{"formula": "monoclinic Cd3STeSe", "sg": "Cm, no. 8", "xc": "DFT (r2SCAN)", "mean electron mass [electron masses]": 0.11}
{"formula": "rhombohedral Sn2SbTe", "sg": "R-3m, no. 166", "xc": "rev-vdW-DF2", "density [g/cm³]": 6.64, "energy above competing phases [meV/atom]": 37, "states at Fermi level [per eV per atom]": 0.64}
{"formula": "PtTeSe4", "case": "sheet", "xc": "HSEsol", "electron affinity [eV]": 4.60}
{"formula": "Nb2CrFe", "sg": "Fm-3m", "xc": "DFT (r2SCAN)", "shear modulus [GPa]": 82.1, "Young's modulus [GPa]": 216, "Poisson ratio": 0.32, "density [g/cm³]": 8.42, "hydrostatic bulk modulus [GPa]": 198, "universal anisotropy index": 0.57}
{"formula": "orthorhombic cesium yttrium mercury fluoride (CsYHgF6)", "sg": "Imma, no. 74", "xc": "DFT (r2SCAN)", "electrons per atom (filled shells, F 2p)": 5.7, "band centre from the valence band top (filled shells, F 2p) [eV]": -2.51}
{"formula": "orthorhombic Mg-Au-In compound MgAu6In", "sg": "Amm2, no. 38", "xc": "DFT (r2SCAN)", "interband ε2 (3 eV)": 7.6, "interband ε2 (5 eV)": 4.7}
{"formula": "tetragonal ordered Mg0.5Hg0.5Se", "sg": "P-4m2, no. 115", "case": "Se antisite on the Hg site", "xc": "r2SCAN+rVV10 with HSE06 band edges", "transition level above valence band (+2/+1) [eV]": 0.35, "transition level below conduction band (+2/+1) [eV]": 1.16, "transition level above valence band (+1/0) [eV]": 0.54, "transition level below conduction band (+1/0) [eV]": 0.98, "transition level above valence band (0/-2) [eV]": 1.39, "transition level below conduction band (0/-2) [eV]": 0.12}
{"formula": "Co4Pd3Pt", "sg": "I4/mmm", "xc": "EAM (force field)", "elastic Debye temperature [K]": 333.3}
{"formula": "B1 RbCl", "xc": "BLYP", "energy of formation [eV per atom]": -2.22, "experiment": "formation enthalpy = -103.4 kcal/mol, or -2.242 eV/atom (298 K)"}
{"formula": "orthorhombic Y-Pt-Zn compound YPtZn", "sg": "Pnma, no. 62", "xc": "DFT (r2SCAN)", "interband ε2 (0.5 eV)": 62, "interband ε2 (0.75 eV)": 46, "interband ε2 (1 eV)": 42, "interband ε2 (1.25 eV)": 35, "interband ε2 (1.5 eV)": 23, "interband ε2 (2 eV)": 13}
{"formula": "monoclinic Co-Ag-Cu compound Co3AgCu4", "sg": "Cm, no. 8", "case": "shear strain of +3.38% between the [100] and [010] directions", "xc": "PBEsol+DMFT", "largest lasting moment of a d shell in the paramagnet [μB]": 1.187, "largest instantaneous moment of a d shell [μB]": 1.699, "mass enhancement of the quasiparticles": 2.975}
{"formula": "MgHf5Rh6", "sg": "Immm", "xc": "DFT (r2SCAN)", "reflectance (450 nm) [%]": 35, "reflectance (550 nm) [%]": 35, "reflectance (633 nm) [%]": 47, "reflectance (650 nm) [%]": 49}
{"formula": "cubic W-Mn-Ru-Ga compound WMnRuGa", "sg": "F-43m, no. 216", "xc": "DFT (r2SCAN)", "permittivity at 633 nm (ε1)": 38, "permittivity at 633 nm (ε2)": 34}
{"formula": "C5H5BrCuIN2", "sg": "P21/c", "xc": "r2SCAN+rVV10", "energy above hull [meV/atom]": 239, "cohesive energy [eV/atom]": 4.53, "density [g/cm³]": 3.16, "formation energy with spin-orbit coupling [eV/atom]": -0.070}
{"formula": "Sb2STe2", "sg": "R-3m", "xc": "r2SCAN+rVV10", "energy of formation [eV per atom]": -0.21}
{"formula": "P6/mmm YGa2(0001) on P63mc CdSe(0001)B, fit 3", "xc": "r2SCAN+rVV10 with HSE06 band edges", "remark": "this method failed a lab check: a barrier's change between two metals on one substrate", "electron barrier [eV]": 0.0767, "hole barrier [eV]": 1.38}
{"formula": "CoGe(110)/CuAl2(110)", "xc": "r2SCAN+rVV10", "work of separation [J/m²]": 3.44, "shortest distance across [Å]": 2.26, "contact potential [eV]": 0.37}
{"formula": "tetragonal Tl2PdBr2Cl4", "sg": "I4/mmm, no. 139", "case": "(101) face, 11.3 Å thin film", "xc": "r2SCAN+rVV10", "surface electron affinity [eV]": 5.82}
{"formula": "tetragonal Ti-Ni-Sn compound Ti2Ni9Sn", "sg": "P4/mmm, no. 123", "xc": "DFT (r2SCAN)", "colour CIELAB (L*)": 84, "colour CIELAB (a*)": 1, "colour CIELAB (b*)": 1, "colour CIELAB (C*)": 2}
{"formula": "monoclinic copper phosphide (Cu2P7)", "sg": "C2/m, no. 12", "case": "Cu-site vacancy, 4i site, fractional coordinates 0.38, 0, 0.21, growth regime where this defect forms most readily", "xc": "r2SCAN with HSE06 band edges", "formation energy with Fermi level at valence band top (charge 0) [eV]": 1.05, "formation energy with Fermi level at valence band top (charge -1) [eV]": 1.09}
{"formula": "tetragonal PtCs2Cl4IBr", "sg": "I4mm, no. 107", "xc": "MACE-MPA-0 (machine-learned potential)", "volume [Å³ per atom]": 37.1}
{"formula": "Pd3PtS4", "sg": "P42/m", "case": "(100) surface, ending in half a plane of Pd over Pd and 2 S", "xc": "DFT (r2SCAN)", "surface energy [J/m²]": 1.01}
{"formula": "ZrN/CdTe(001) stack", "xc": "DFT (r2SCAN)", "interface energy [J/m²]": 1.04}
{"formula": "AlSe", "sg": "P63mc", "xc": "r2SCAN+rVV10", "shear modulus [GPa]": 18.5, "Young's modulus [GPa]": 46.2, "Poisson ratio": 0.25, "density [g/cm³]": 3.52, "hydrostatic bulk modulus [GPa]": 25.7, "universal anisotropy index": 3.6}